Computed values

Zr2Te3 (space group C2/m, no. 12); r2SCAN+rVV10; energy above the ground-state hull 33 meV per atom; cohesion energy 4.94 eV/atom; total DOS at the Fermi energy 0.49 per eV per atom; bare electronic specific heat coefficient γ 5.75 mJ/(mol K²); crystallographic density Dx 6.66 g/cc; formation energy with SOC -1.039 eV/atom
VMo2CoP4 (space group P-3m1, no. 164); r2SCAN; energy above the ground-state hull 14 meV per atom; cohesion energy 4.99 eV/atom; total DOS at the Fermi energy 0.44 per eV per atom; bare electronic specific heat coefficient γ 8.32 mJ/(mol K²); crystallographic density Dx 6.51 g/cc
Sc2Zr4Ge3C3 (space group C2/c, no. 15); r2SCAN; energy above the ground-state hull 76 meV per atom; cohesion energy 6.32 eV/atom; total DOS at the Fermi energy 0.25 per eV per atom; bare electronic specific heat coefficient γ 7.1 mJ/(mol K²); crystallographic density Dx 5.89 g/cc
Ni2PtGe (space group Cmcm, no. 63); r2SCAN; energy above the ground-state hull 74 meV per atom; cohesion energy 4.93 eV/atom; total DOS at the Fermi energy 0.59 per eV per atom; bare electronic specific heat coefficient γ 5.60 mJ/(mol K²); crystallographic density Dx 12.42 g/cc; formation energy with SOC -0.200 eV/atom
Ba8RhIn2 (space group C2/m, no. 12); r2SCAN; energy above the ground-state hull 57 meV per atom; cohesion energy 2.69 eV/atom; total DOS at the Fermi energy 0.69 per eV per atom; bare electronic specific heat coefficient γ 17.9 mJ/(mol K²); crystallographic density Dx 5.02 g/cc
La2CoRu3 (space group R-3m, no. 166); r2SCAN; energy above the ground-state hull 66 meV per atom; cohesion energy 5.34 eV/atom; total DOS at the Fermi energy 0.76 per eV per atom; bare electronic specific heat coefficient γ 10.74 mJ/(mol K²); crystallographic density Dx 9.62 g/cc
Ce2Co5B2 (space group P6_3/mmc, no. 194); r2SCAN; energy above the ground-state hull 0.0 meV per atom; cohesion energy 5.19 eV/atom; total DOS at the Fermi energy 0.49 per eV per atom; bare electronic specific heat coefficient γ 10.35 mJ/(mol K²); crystallographic density Dx 9.06 g/cc
Mg4PdAg (space group P4/mmm); r2SCAN; energy above the ground-state hull 22 meV per atom; cohesion energy 2.63 eV/atom; total DOS at the Fermi energy 0.28 per eV per atom; bare electronic specific heat coefficient γ 3.96 mJ/(mol K²); crystallographic density Dx 4.68 g/cc
La8Ir3PtTe4 (space group R-3m, no. 166); r2SCAN+rVV10; energy above the ground-state hull 25 meV per atom; cohesion energy 5.90 eV/atom; total DOS at the Fermi energy 0.79 per eV per atom; bare electronic specific heat coefficient γ 29.9 mJ/(mol K²); crystallographic density Dx 8.25 g/cc; formation energy with SOC -1.320 eV/atom
V2RhC (space group R3m, no. 160); r2SCAN; energy above the ground-state hull 28 meV per atom; cohesion energy 6.13 eV/atom; total DOS at the Fermi energy 0.66 per eV per atom; bare electronic specific heat coefficient γ 6.20 mJ/(mol K²); crystallographic density Dx 7.92 g/cc
NaMg3(CO3)4 (space group R32); r2SCAN; energy above the ground-state hull 36 meV per atom; cohesion energy 5.55 eV/atom; total DOS at the Fermi energy 0.33 per eV per atom; bare electronic specific heat coefficient γ 15.8 mJ/(mol K²); crystallographic density Dx 2.73 g/cc
Y2MgCo2 (space group C2/c); r2SCAN; energy above the ground-state hull 82 meV per atom; cohesion energy 3.92 eV/atom; total DOS at the Fermi energy 0.38 per eV per atom; bare electronic specific heat coefficient γ 4.45 mJ/(mol K²); crystallographic density Dx 5.15 g/cc
BaCa3Zn (space group P2_1/m, no. 11); r2SCAN; energy above the ground-state hull 43 meV per atom; cohesion energy 2.01 eV/atom; total DOS at the Fermi energy 0.92 per eV per atom; bare electronic specific heat coefficient γ 10.80 mJ/(mol K²); crystallographic density Dx 2.53 g/cc
Mg8Ag2Sn (space group C2/m, no. 12); r2SCAN; energy above the ground-state hull 108 meV per atom; cohesion energy 2.12 eV/atom; total DOS at the Fermi energy 0.33 per eV per atom; bare electronic specific heat coefficient γ 8.6 mJ/(mol K²); crystallographic density Dx 3.62 g/cc; formation energy with SOC -0.059 eV/atom
Y5ZnBi2 (space group Pnma, no. 62); r2SCAN+rVV10; energy above the ground-state hull 0.0 meV per atom; cohesion energy 4.27 eV/atom; total DOS at the Fermi energy 0.42 per eV per atom; bare electronic specific heat coefficient γ 8.00 mJ/(mol K²); crystallographic density Dx 6.84 g/cc; formation energy with SOC -0.685 eV/atom
Y2Ni4GeAs3 (space group P-4m2, no. 115); r2SCAN; energy above the ground-state hull 57 meV per atom; cohesion energy 4.77 eV/atom; total DOS at the Fermi energy 0.45 per eV per atom; bare electronic specific heat coefficient γ 10.6 mJ/(mol K²); crystallographic density Dx 7.48 g/cc
Cu2Au4Zn (space group I4/mmm); r2SCAN; energy above the ground-state hull 38 meV per atom; cohesion energy 3.35 eV/atom; total DOS at the Fermi energy 0.23 per eV per atom; bare electronic specific heat coefficient γ 3.85 mJ/(mol K²); crystallographic density Dx 14.25 g/cc; formation energy with SOC -0.078 eV/atom
ZrNi4P2 (space group P4_2/mnm, no. 136); r2SCAN; energy above the ground-state hull 0.0 meV per atom; cohesion energy 5.29 eV/atom; total DOS at the Fermi energy 0.82 per eV per atom; bare electronic specific heat coefficient γ 13.58 mJ/(mol K²); crystallographic density Dx 7.64 g/cc
InTaSe2 (space group P-6m2, no. 187); r2SCAN; energy above the ground-state hull 0.0 meV per atom; cohesion energy 4.60 eV/atom; total DOS at the Fermi energy 0.39 per eV per atom; bare electronic specific heat coefficient γ 3.64 mJ/(mol K²); crystallographic density Dx 7.89 g/cc; formation energy with SOC -0.742 eV/atom
Pt5Zn4In (space group P4/mmm, no. 123); r2SCAN; energy above the ground-state hull 46 meV per atom; cohesion energy 4.25 eV/atom; total DOS at the Fermi energy 0.21 per eV per atom; bare electronic specific heat coefficient γ 5.0 mJ/(mol K²); crystallographic density Dx 15.16 g/cc; formation energy with SOC -0.551 eV/atom
Hf5Ru4Ir (space group P4/mmm, no. 123); r2SCAN; energy above the ground-state hull 22 meV per atom; cohesion energy 7.29 eV/atom; total DOS at the Fermi energy 0.30 per eV per atom; bare electronic specific heat coefficient γ 7.2 mJ/(mol K²); crystallographic density Dx 14.58 g/cc; formation energy with SOC -0.890 eV/atom
LiAcPu2N4 (space group Cmcm, no. 63); r2SCAN; energy above the ground-state hull 0.0 meV per atom; cohesion energy 5.22 eV/atom; total DOS at the Fermi energy 0.20 per eV per atom; bare electronic specific heat coefficient γ 3.84 mJ/(mol K²); crystallographic density Dx 10.96 g/cc; formation energy with SOC -1.412 eV/atom
Pd7GaP2Te2 (space group I4/mmm, no. 139); r2SCAN; energy above the ground-state hull 48 meV per atom; cohesion energy 4.03 eV/atom; total DOS at the Fermi energy 0.27 per eV per atom; bare electronic specific heat coefficient γ 7.6 mJ/(mol K²); crystallographic density Dx 8.68 g/cc; formation energy with SOC -0.456 eV/atom
CoTa2S5 (space group Cmcm, no. 63); r2SCAN+rVV10; energy above the ground-state hull 38 meV per atom; cohesion energy 5.66 eV/atom; total DOS at the Fermi energy 0.13 per eV per atom; bare electronic specific heat coefficient γ 2.48 mJ/(mol K²); crystallographic density Dx 6.15 g/cc; formation energy with SOC -1.027 eV/atom
Sc3Pd12Sn (space group P4/mmm, no. 123); r2SCAN; energy above the ground-state hull 0.0 meV per atom; cohesion energy 4.81 eV/atom; total DOS at the Fermi energy 0.52 per eV per atom; bare electronic specific heat coefficient γ 19.7 mJ/(mol K²); crystallographic density Dx 10.07 g/cc; formation energy with SOC -0.771 eV/atom
ScOsB2 (space group Pnma, no. 62); r2SCAN; energy above the ground-state hull 0.0 meV per atom; cohesion energy 6.87 eV/atom; total DOS at the Fermi energy 0.32 per eV per atom; bare electronic specific heat coefficient γ 2.96 mJ/(mol K²); crystallographic density Dx 9.47 g/cc; formation energy with SOC -0.734 eV/atom
Y4ZnSn3 (space group Pmm2, no. 25); r2SCAN; energy above the ground-state hull 63 meV per atom; cohesion energy 4.22 eV/atom; total DOS at the Fermi energy 0.62 per eV per atom; bare electronic specific heat coefficient γ 11.68 mJ/(mol K²); crystallographic density Dx 6.02 g/cc; formation energy with SOC -0.750 eV/atom
MnSbSe4 (space group C2/m); r2SCAN+rVV10; energy above the ground-state hull 39 meV per atom; cohesion energy 3.27 eV/atom; total DOS at the Fermi energy 0.26 per eV per atom; bare electronic specific heat coefficient γ 3.72 mJ/(mol K²); crystallographic density Dx 5.70 g/cc; formation energy with SOC -0.421 eV/atom
LaPdPt2Al2 (space group P-3m1, no. 164); r2SCAN; energy above the ground-state hull 0.0 meV per atom; cohesion energy 5.59 eV/atom; total DOS at the Fermi energy 0.45 per eV per atom; bare electronic specific heat coefficient γ 6.36 mJ/(mol K²); crystallographic density Dx 10.17 g/cc; formation energy with SOC -1.141 eV/atom
MnPt7 (space group Fm-3m, no. 225); r2SCAN; energy above the ground-state hull 0.0 meV per atom; cohesion energy 5.65 eV/atom; total DOS at the Fermi energy 1.15 per eV per atom; bare electronic specific heat coefficient γ 21.60 mJ/(mol K²); crystallographic density Dx 19.44 g/cc; formation energy with SOC -0.260 eV/atom
Co6AuP4 (space group P-6m2, no. 187); r2SCAN; energy above the ground-state hull 83 meV per atom; cohesion energy 4.47 eV/atom; total DOS at the Fermi energy 0.27 per eV per atom; bare electronic specific heat coefficient γ 7.0 mJ/(mol K²); crystallographic density Dx 9.07 g/cc; formation energy with SOC -0.351 eV/atom
Ba2YSb2 (space group Ibam, no. 72); r2SCAN+rVV10; energy above the ground-state hull 113 meV per atom; cohesion energy 4.03 eV/atom; total DOS at the Fermi energy 0.40 per eV per atom; bare electronic specific heat coefficient γ 4.75 mJ/(mol K²); crystallographic density Dx 4.94 g/cc; formation energy with SOC -1.156 eV/atom